Computed values

crystal; space group; case; method; remark; result
GaAlAsSb; Pmm2; -0.5% biaxial strain in the (001) plane; AM05; -; theoretical band-gap energy 0.2 eV
AuCaPd4Sn2; R-3m, no. 166; -; r²SCAN; -; "Ca 3d partial density of states at the Fermi level per eV per Ca atom 0.23; Pd 4d partial density of states at the Fermi level per eV per Pd atom 0.23; Au 5d partial density of states at the Fermi level per eV per Au atom 0.11; Sn 5s partial density of states at the Fermi level per eV per Sn atom 0.096; Sn 5p partial density of states at the Fermi level per eV per Sn atom 0.46"
Pd3Rb2Se4; Fddd, no. 70; barium substituting for rubidium; r2SCAN+rVV10 with HSE06 band edges; further charges may be stable; "no. of unpaired electrons for defect charge +1 0.00; no. of unpaired electrons for defect charge 0 1"
FeGa2La; Cmcm, no. 63; -; r²SCAN; -; maximum integrated spin magnetization within an atomic sphere 2.73 μB
C14H12InN5O8; Aea2; -; HSE06; -; "theoretical minimum direct band gap 4.33 eV; bandgap calculated with spin–orbit coupling (SOC) 4.29 eV"
Ba4Zr3O10; I4/mmm; (100) surface, ending in Ba4Zr3O10 over Ba4Zr3O10, from the bulk band edges; r²SCAN; -; CBM depth below vacuum 0.9 eV
RbC8; Fddd; -; HSE06 with spin–orbit coupling; -; "σa/τ (undoped, 300 K) 510 ×10¹⁸ per Ω m s; σa/τ (undoped, 600 K) 510 ×10¹⁸ per Ω m s; σa/τ (undoped, 900 K) 510 ×10¹⁸ per Ω m s; ratio of b-axis electrical conductivity to relaxation time at 300 K without doping 520 ×10¹⁸ per Ω m s; ratio of b-axis electrical conductivity to relaxation time at 600 K without doping 520 ×10¹⁸ per Ω m s; ratio of b-axis electrical conductivity to relaxation time at 900 K without doping 520 ×10¹⁸ per Ω m s"
BaBi2Si; Cmcm, no. 63; -; GGA-PBEsol; -; E_f -0.3 eV per atom